Calculated properties

Hg2Pb3SnS6 [P3m1, no. 156] | PBEsol | unit-cell volume 281.4 Å³ | number of formula units Z 1 | volume per atom 23.45 Å³
KIn(TeO3)2 [Pnma, no. 62] | BLYP | unit-cell volume 740.0 Å³ | number of atoms in the cell 40 | volume per atom 18.50 Å³
HfZrO4 (hafnium zirconate) [Pc, no. 7] | PBEsol | unit-cell volume (12 atoms) 132.7 Å³
TlSe-type KInS2 | r2SCAN | unit-cell volume (Z = 4) 410.0 Å³
KTaS3 [Cc, no. 9] | r2SCANh | unit-cell volume (Z = 4) 541.4 Å³
double perovskite barium magnesium tungstate [Fm-3m, no. 225] | PBEsol | unit-cell volume (Z = 4) 525.9 Å³ | volume per atom 13.15 Å³
CrMnP2S6 [C2, no. 5] | rev-vdW-DF2 | unit-cell volume 377.3 Å³ | number of formula units Z 2 | volume per atom 18.87 Å³
PbPt2S2Te [P-4m2, no. 115] | PET-OMAD-S (machine-learned potential) | unit-cell volume (Z = 2) 287.0 Å³
InScN2 [Pmmn] | LDA | unit-cell volume 92.81 Å³ | number of formula units Z 2
Cs4ZnSb2 [R-3m, no. 166] | LDA | unit-cell volume (hexagonal axes, Z = 3) 987.9 Å³
In2AsSeI [Pmn21] | r2SCAN+rVV10 | unit-cell volume 322.4 Å³ | number of atoms in the cell 10 | volume per atom 32.24 Å³
TiSi2O6 [C2/c, no. 15] | PET-OMAD-S (machine-learned potential) | unit-cell volume (36 atoms) 421.8 Å³ | volume per atom 11.72 Å³
Lu4FeI4 [Ibam] | r2SCAN+rVV10 | unit-cell volume 1216 Å³ | number of atoms in the cell 36
Sc2InGaO6 [R3, no. 146] | PBE | unit-cell volume (hexagonal axes) 353.8 Å³ | number of formula units Z 3
MgZn5O6 [P-4m2] | PET-OMAD-S (machine-learned potential) | unit-cell volume (12 atoms) 141.8 Å³ | volume per atom 11.82 Å³
Ga3AlP2NAs [Pm, no. 6] | r2SCAN | unit-cell volume 147.1 Å³ | number of atoms in the cell 8